Q: What does MS-PBEl give for intermetallic ZrPdSn (P63mc)?
A: The formation energy is -0.86 eV per atom.

Q: What does DFT-LDA give for Heusler InNi2Mg (remark: doubtful: it includes the strain energy of another functional's geometry)?
A: The formation energy is -0.23 eV per atom.

Task: estimate the r²SCAN result for Sc6PdAu5 (Cmmm).
Answer: formation energy -0.86 eV per atom

Q: What does r2SCAN+rVV10 give for SnHgCu2Te2Se2 (Fmm2)?
A: The formation energy is -0.23 eV per atom.

Q: What does r²SCAN give for C15 Fe2Hf (Fd-3m)?
A: The formation energy is -0.26 eV per atom.

Q: What does r²SCAN give for In2PSb (P-3m1)?
A: The formation energy is -0.06 eV per atom.

Q: What does r²SCAN give for intermetallic Mg5PtAu2 (Pbam)?
A: The formation energy is -0.59 eV per atom.

Task: estimate the HSE result for the titanium niobium vanadium nitride TiNb2V2N5 (P3m1) (remark: doubtful: it includes the strain energy of another functional's geometry).
Answer: formation energy -1.27 eV per atom